Computed values

Q: What does LDA give for B3 BeSe?
A: The cell volume V (Z = 4) is 131.7 Å³.

Task: estimate the r²SCAN+rVV10 result for Mn6As2Se3 (R3m).
Answer: cell volume V (hexagonal axes, Z = 3) 627.3 Å³ and volume per atom 19.01 Å³

Task: estimate the EAM (force field) result for Mo2Ag2CuAl3 (P4mm).
Answer: cell volume V 131.9 Å³ and number of atoms in the cell 8

Q: What does PET-OMAD-S (machine-learned potential) give for Pb2GeTe2Se (C2/c)?
A: The cell volume V (Z = 4) is 699.2 Å³ and the volume per atom is 29.13 Å³.

Q: What does GGA-PBEsol give for Ag4Co3IrTe8 (R-3m)?
A: The cell volume V (hexagonal axes) is 1184 Å³, the number of formula units Z is 3 and the volume per atom is 24.66 Å³.

Q: What does GGA-PBEsol give for Zr3InC (Pm-3m)?
A: The cell volume V (Z = 1) is 92.70 Å³ and the volume per atom is 18.54 Å³.

Q: What does r²SCAN give for AgCuNiSn (Pmmm)?
A: The cell volume V is 59.80 Å³ and the number of formula units Z is 1.

Task: estimate the r²SCAN result for PdPtAu2Cu2In2 (C222).
Answer: cell volume V 256.5 Å³ and number of atoms in the cell 16

Q: What does HSE give for CoSnAl2 (Cmcm)?
A: The cell volume V (16 atoms) is 251.8 Å³.

Task: estimate the rVV10 result for GeTe (Cmcm).
Answer: cell volume V (8 atoms) 256.6 Å³

Task: estimate the rev-vdW-DF2 result for MoPtSeTe3 (P3m1).
Answer: cell volume V 146.0 Å³, number of formula units Z 1 and volume per atom 24.34 Å³

Q: What does PET-MAD-S 1.6 (machine-learned potential) give for MgPbS2 (R3m)?
A: The cell volume V (hexagonal axes, 12 atoms) is 339.6 Å³ and the volume per atom is 28.30 Å³.

Task: estimate the r²SCAN result for Ni8RuPt7 (P4/mmm).
Answer: cell volume V (Z = 1) 209.0 Å³ and volume per atom 13.06 Å³

Q: What does AM05 give for YSc2InN (P4/mmm)?
A: The cell volume V is 94.63 Å³ and the number of atoms in the cell is 5.

Task: estimate the PET-OMAD-S (machine-learned potential) result for γ-TiH (P4_2/mmc).
Answer: cell volume V (Z = 2) 39.00 Å³

Task: estimate the r²SCAN result for Rb2Ca9Se9 (I4/mmm).
Answer: cell volume V 1242 Å³ and number of atoms in the cell 40

Q: What does r²SCAN give for Pb3Zr2TiO9 (Pm)?
A: The cell volume V is 211.2 Å³ and the number of atoms in the cell is 15.

Task: estimate the HSE12 result for Ti2Sn (P6_3/mmc).
Answer: cell volume V 106.9 Å³ and number of atoms in the cell 6

Q: What does optB88-vdW give for BaPtInSn2 (Imm2)?
A: The cell volume V (Z = 2) is 276.4 Å³ and the volume per atom is 27.64 Å³.

Q: What does PBE+U give for RbFeZrF7 (Cmcm)?
A: The cell volume V is 620.4 Å³, the number of formula units Z is 4 and the volume per atom is 15.51 Å³.

Task: estimate the r²SCAN result for RbNa(IO3)2 (Pc).
Answer: cell volume V 351.8 Å³ and number of formula units Z 2

Task: estimate the PET-OMAD-S (machine-learned potential) result for SnHfSiGeO7 (P1).
Answer: cell volume V 143.8 Å³ and number of formula units Z 1

Task: estimate the PBEsol+D3(BJ)-ATM result for Cu2ScAlCl8 (C2).
Answer: cell volume V (Z = 2) 549.8 Å³ and volume per atom 22.91 Å³

Q: What does r²SCAN+rVV10 give for Au4MoTe4 (Pca2_1)?
A: The cell volume V (Z = 4) is 958.7 Å³ and the volume per atom is 26.63 Å³.